We ran r2SCAN on Ta5W4Fe (space group P4/mmm) and found that its magnetic moment per atom is 0.00 μB/atom.
We ran r2SCAN on lithium holmium cadmium phosphide (LiHoCdP2) (space group P4/nmm) and found that its ρ_calc is 5.67 g/cc, its E_compound − E_competing phases is 160 meV/atom and its DOS at the Fermi level is 0.01 per eV per atom.
When silver lead phosphide (Ag4PbP10) (space group R3m) is calculated with r2SCAN, the electric field gradient V_zz at Pb is -13.0 ×10²¹ V/m² and the EFG asymmetry parameter η at the Pb site is 0.00.
We ran r2SCAN on titanium(IV) oxide-B and found that its d_NN(Ti–O) is 1.76 Å.
When trigonal La2O3(0001) on trigonal CaMg2Bi2(0001) is calculated with r2SCAN+rVV10 with HSE06 band edges, the valence band offset E_v(La2O3) − E_v(CaMg2Bi2) is -4.10 eV and the conduction band offset E_c(La2O3) − E_c(CaMg2Bi2) is 0.60 eV.
We ran r2SCAN on the Ta-W-Cr compound TaWCr2 (space group Fm-3m) and found that its N(E) within ~0.2 eV of E_F is 0.570 states/eV per atom and its average band velocity magnitude at E_F is 5.272 10⁵ m/s.
We ran r2SCAN with HSE06 band edges on Cu on Zn's site in 15R-ZnS (space group R3m) (site 3a at 0 0 0) (remark: further charges may be stable) and found that its zero-phonon energy for electron capture at a centre of charge 0 is 2.22 eV, its d_FC (electron capture, initial charge state 0) is 0.20 eV, its mean phonon energy E_ph for capture of an electron by the 0 charge state is 34 meV, its Huang–Rhys factor S (lower bound, electron capture, q = 0) is 5.7, its classical electron capture barrier for charge state 0 is 5.22 eV and its vertical emission energy for radiative electron capture by the 0 state is 2.02 eV.
We ran r2SCAN+rVV10 on amorphous Si39Se61 (remark: a learned potential made the glass) and found that its volumetric mass density is 3.116 g/cc, its Young's modulus (Y) is 14.907 GPa, its mean coordination number ⟨r⟩ is 2.780, its mean bond distance is 2.300 Å and its energy of formation is -0.351 eV/atom.
We ran r2SCAN on the Hf-Ru-Pd-Ga compound HfRuPdGa (space group I-4m2) and found that its interband imaginary permittivity ε″ at 0.5 eV is 25, its interband imaginary permittivity ε″ at 0.75 eV is 17, its interband imaginary permittivity ε″ at 1 eV is 15, its interband imaginary permittivity ε″ at 1.25 eV is 18, its interband imaginary permittivity ε″ at 1.5 eV is 19 and its interband imaginary permittivity ε″ at 2 eV is 18.
We ran r2SCAN on the (100) surface of MgWRu2 (space group Fm-3m) (ending in MgW over 2 Ru) and found that its electron work function is 4.13 eV.
We ran r2SCAN+D3(BJ) on titanous chloride (space group R-3) (at a pressure of 3 GPa) (remark: without LO-TO splitting) and found that its top zone-centre optical mode is 381 cm⁻¹.
We ran r2SCAN+rVV10 on germanium(II) telluride (space group R-3m) and found that its DOS(E_F) (with SOC) is 0.04 per eV per atom.
When sodium calcium zirconium oxide (Na3Ca2ZrO6) (space group C2/m) is calculated with r2SCAN, the calculated band gap of the insulating spin channel is 5.51 eV.
We ran r2SCAN+rVV10 on TlScSe2 (space group P63/mmc) and found that its electric field gradient V_zz at Se is 2.82 ×10²¹ V/m² and its EFG asymmetry parameter η at the Se site is 0.00.
When UCo4Sn (space group F-43m) is calculated with r2SCAN, the atomic volume is 13.6 Å3/atom.
We ran r2SCAN+rVV10 on MgIn2Se2I2 (space group R-3m) and found that its atomic volume is 31.6 Å3/atom.
When CrGeO5 (space group Pc) is calculated with r2SCAN+rVV10, the shear modulus μ is 37 GPa and the Young's modulus (Y) is 97 GPa.
When a neutral missing oxygen atom in gallium vanadium oxide (GaVO2) (space group R-3m) is calculated with r2SCAN, the ΔM_tot per vacancy is 0.05 Bohr magnetons.
When Ba7B4S13 (space group C2/c) is calculated with HSE06, the calculated energy band gap is 3.39 eV.
When Mg(H2SO4)2(HSO4)2 (space group P21/c) is calculated with r2SCAN+rVV10, the electron effective mass m_n* (density of states) is 0.55 m₀, the effective density of states in the conduction band at 300 K is 1e+19 cm^-3, the energy of the next conduction band above the lowest one is 0.53 eV, the effective mass (holes) is 13 m₀, the effective hole mass for density of states calculations is 13 m₀ and the effective DOS N_v (T = 300 K) is 1.2e+21 cm^-3.
We ran r2SCAN+rVV10 on CrSbS4 (space group C2/m) (at 300 K) and found that its wavenumber below which modes carry 50% of the heat in a polycrystal with 100 nm grains is 92 cm⁻¹ and its wavenumber below which modes carry 90% of the heat in a polycrystal with 100 nm grains is 172 cm⁻¹.
We ran HSE06 + spin-orbit coupling on In0.1875Al0.1875Ga0.625P/Ge on Ge(110) (remark: this method failed a lab check: barrier for electrons) and found that its conduction band offset E_c(Ge) − E_c(In0.1875Al0.1875Ga0.625P) is -0.309 eV.
When Np3PN6 (space group Cmc21) is calculated with r2SCAN shifted to the HSE06 gap, the long-wavelength index of refraction is 3.32, the high-frequency dielectric constant is 11.0, the real refractive index (589 nm) is 2.99, the Δn(λ → ∞) is 0.489, the double refraction for 589 nm light is 0.622 and the photon energy at which the direct absorption coefficient reaches 1 μm⁻¹ is 1.49 eV.
We ran r2SCAN on ZrAsTe (space group Immm) and found that its Zr 4d projected DOS at the Fermi level (states/eV per Zr atom) is 0.14, its As 4s projected DOS at the Fermi level (states/eV per As atom) is 0.001, its As 4p projected DOS at the Fermi level (states/eV per As atom) is 0.096, its Te 5s projected DOS at the Fermi level (states/eV per Te atom) is 0.001 and its Te 5p projected DOS at the Fermi level (states/eV per Te atom) is 0.12.
We ran r2SCAN+rVV10 on CdI2-type stannic selenide and found that its interlayer slip barrier per unit area is 2.19 meV/Å^2 and its barrier height for layer gliding (at the higher-barrier gap where there are two) is 2.19 meV/Å^2.
When Dy2SiAt2 (space group R-3m) is calculated with r2SCAN+rVV10, the energy separation between the two highest valence bands is 0.00 eV.
When copper magnesium telluride (Cu3MgTe4) (space group P-43m) is calculated with r2SCAN, the atomic volume is 24.7 Å3/atom.
When interstitial scandium in calcium scandium oxide (space group Fd-3m) is calculated with HSE06, the (+3/+2) thermodynamic transition level above the valence band edge is 4.69 eV and the (+3/+2) thermodynamic transition level below the conduction band edge is 0.88 eV.
When cubic GaP(110) on monoclinic Ga2Se3(010) is calculated with r2SCAN+rVV10 with HSE06 band edges, the valence band offset E_v(GaP) − E_v(Ga2Se3) is 0.576 eV and the conduction band offset E_c(GaP) − E_c(Ga2Se3) is 0.733 eV.
When yttrium oxide bromide (space group P4/nmm) is calculated with r2SCAN, the atomic volume is 21.0 Å3/atom.
When CoPaNpS4 (space group P-1) is calculated with r2SCAN, the calculated energy band gap is 0.25 eV.
When KAs4O6Br (space group P6/mmm) is calculated with r2SCAN+rVV10 shifted to the HSE06 gap, the long-wavelength index of refraction is 1.95, the high-frequency dielectric constant is 3.81, the real refractive index (589 nm) is 2.01, the Δn(λ → ∞) is 0.150, the double refraction for 589 nm light is 0.170 and the Abbe value is 24.